PBEsol+DMFT predicts that a nanosheet of monoclinic ZrV2SnSe8 (C2) (thickness 1 layer) has an electronic specific-heat coefficient γ of 50.68 mJ/(mol K²). r²SCAN+U predicts that triclinic BaLaMnNbO6 (P1) has an isochoric heat capacity C_V at T = 50 K of 42 J/(mol K), an isochoric heat capacity C_V at T = 100 K of 102 J/(mol K), an isochoric heat capacity C_V at T = 200 K of 173 J/(mol K), an isochoric heat capacity C_V at T = 298 K of 206 J/(mol K), an isochoric heat capacity C_V at T = 600 K of 236 J/(mol K) and an isochoric heat capacity C_V at T = 1000 K of 245 J/(mol K). r²SCAN+U gives Na3Ni(CO3)(PO4) (P21/m) an entropy of lattice vibrations at 50 K of 14 J/(mol K), an entropy of lattice vibrations at 100 K of 64 J/(mol K), an entropy of lattice vibrations at 200 K of 168 J/(mol K), an entropy of lattice vibrations at 298 K of 250 J/(mol K), an entropy of lattice vibrations at 600 K of 428 J/(mol K) and an entropy of lattice vibrations at 1000 K of 580 J/(mol K). r2SCAN meta-GGA predicts that orthorhombic Al2SSe2 (Imm2) has a lowest zone-centre optic mode frequency (negative when imaginary) of 95.82 cm⁻¹, a direction-averaged CLTE at 300 K of 8.307 ppm/K, a macroscopic Grüneisen parameter at 300 K of 0.526, an isobaric heat capacity at 300 K of 109.85 J/(mol K) and an entropy (298.15 K) of 143.35 J/(mol K). r2SCAN meta-GGA gives tetragonal LaCo2Al9 (I41/amd) a hull distance of 31 meV per atom, an energy of cohesion of 4.20 eV atom⁻¹, a total DOS at the Fermi energy of 0.46 per eV per atom, an unenhanced Sommerfeld coefficient γ of 13.0 mJ/(mol K²) and a D_calc of 4.35 g/cm³. PBEsol, harmonic gives Ni5Ge3 (C2/c) (element: Ge) a PBEsol first phonon gap edge ratio (upper/lower, 1 if gapless) of 1, a PBEsol zero-point energy of 33.8 meV per atom, a harmonic lattice entropy at 298 K from PBEsol phonons of 252.8 J/(mol K), a mean vibration frequency ⟨ω⟩ of germanium atoms with the PBEsol functional of 175 cm⁻¹, a Ge-sublattice mean force constant with the PBEsol functional of 154 N/m and a Ge RMS thermal displacement per Cartesian direction at 0 K from PBEsol of 0.0407 Å. r2SCAN meta-GGA gives trigonal ScPd2AuZn2 (P-3m1) a hull distance of 89 meV per atom, an energy of cohesion of 3.71 eV atom⁻¹, a total DOS at the Fermi energy of 0.46 per eV per atom, an unenhanced Sommerfeld coefficient γ of 6.54 mJ/(mol K²), a D_calc of 10.32 g/cm³ and a formation energy per atom including spin-orbit coupling of -0.618 eV atom⁻¹. r2SCAN meta-GGA gives ZrPd4Au3 (I4/mmm) a hull distance of 18 meV per atom, an energy of cohesion of 4.51 eV atom⁻¹, a total DOS at the Fermi energy of 0.47 per eV per atom, an unenhanced Sommerfeld coefficient γ of 8.80 mJ/(mol K²), a D_calc of 13.94 g/cm³ and a formation energy per atom including spin-orbit coupling of -0.471 eV atom⁻¹. r2SCAN meta-GGA predicts that tetragonal Ir4PtAl5 (P4/mmm) has a hull distance of 31 meV per atom, an energy of cohesion of 6.23 eV atom⁻¹, a total DOS at the Fermi energy of 0.17 per eV per atom, an unenhanced Sommerfeld coefficient γ of 4.0 mJ/(mol K²), a D_calc of 13.37 g/cm³ and a formation energy per atom including spin-orbit coupling of -0.991 eV atom⁻¹. r2SCAN meta-GGA predicts that rhombohedral In4GaSn2 (R-3m) has an energy of cohesion of 2.63 eV atom⁻¹, a total DOS at the Fermi energy of 0.45 per eV per atom, an unenhanced Sommerfeld coefficient γ of 7.49 mJ/(mol K²), a D_calc of 6.66 g/cm³ and a formation energy per atom including spin-orbit coupling of 0.073 eV atom⁻¹. r2SCAN meta-GGA predicts that tetragonal ScZr2Si2 (P4/mbm) has a hull distance of 21 meV per atom, an energy of cohesion of 5.82 eV atom⁻¹, a total DOS at the Fermi energy of 0.66 per eV per atom, an unenhanced Sommerfeld coefficient γ of 7.75 mJ/(mol K²) and a D_calc of 5.01 g/cm³. r2SCAN meta-GGA gives tetragonal Ba3Zn2In (P4/mmm) a hull distance of 56 meV per atom, an energy of cohesion of 2.19 eV atom⁻¹, a total DOS at the Fermi energy of 0.68 per eV per atom, an unenhanced Sommerfeld coefficient γ of 9.66 mJ/(mol K²) and a D_calc of 5.12 g/cm³.